Tl2SnMg2Te4 in C2/m by PET-OMAD-S (machine-learned potential) -> volume of the conventional unit cell 572.6 Å³, number of atoms in the cell 18, volume per atom 31.81 Å³